Simulation summary

r2SCAN meta-GGA predicts that CaAg10P2 in I4/mmm has a volume of the conventional unit cell (Z = 2) of 465.1 Å³.
r2SCAN meta-GGA gives triclinic KS3Sn in P-1 a volume of the conventional unit cell (10 atoms) of 279.7 Å³.
SevenNet-l3i5 (machine-learned potential) gives cubic AlSbV6 in Pm-3 a volume of the conventional unit cell (Z = 1) of 116.2 Å³.
PBE+D3(BJ) predicts that monoclinic NbS7SeVW2 in Pm has a volume of the conventional unit cell of 212.8 Å³, a number of formula units Z of 1 and a volume per atom of 17.74 Å³.